DFT results

[r2SCAN] Ba8Rh7 (space group Pm-3m): cell volume V (Z = 1) = 422.7 Å³, volume per atom = 28.18 Å³
[WC] MgAuPdZn (space group No. 216): cell volume V (Z = 4) = 245.6 Å³
[MACE-MPA-0 (machine-learned potential)] NaCuHgSnS4 (space group No. 82): cell volume V (16 atoms) = 395.5 Å³
[PET-MAD-S 1.6 (machine-learned potential)] InGaBi2 (space group No. 12): cell volume V (16 atoms) = 452.1 Å³
[r2SCAN+SOC] ScZrIrAg (space group F-43m): cell volume V = 294.8 Å³, number of atoms in the cell = 16
[PBE0] tetragonal barium dicarbide: cell volume V = 138.1 Å³, number of atoms in the cell = 6
[PBEsol] Mg2Al7 (space group No. 162): cell volume V = 157.0 Å³, number of formula units Z = 1, volume per atom = 17.45 Å³
[r2SCAN+U] CaNiScO4 (space group No. 14): cell volume V (28 atoms) = 303.2 Å³
[rMS-RPBEl] Hf2AgGa (space group Fm-3m): cell volume V (16 atoms) = 299.8 Å³
[PBEsol] NaLiB2C2 (space group No. 187): cell volume V (24 atoms) = 203.5 Å³
[r2SCAN+rVV10] CsRbSiTeSe2 (space group No. 12): cell volume V (24 atoms) = 881.3 Å³, volume per atom = 36.72 Å³
[r2SCAN+U] BaCrF4 (space group C2/m): cell volume V (12 atoms) = 191.8 Å³
[SevenNet-0 (machine-learned potential)] FeRuAl6 (space group No. 31): cell volume V (Z = 2) = 261.7 Å³
[r2SCAN] In2CuAu (space group No. 38): cell volume V (8 atoms) = 157.6 Å³
[PBEsol] Al2Co (space group P4/mmm): cell volume V = 43.96 Å³, number of atoms in the cell = 3
[r2SCAN] BaFe2AsP (space group I4mm): cell volume V (10 atoms) = 204.3 Å³, volume per atom = 20.43 Å³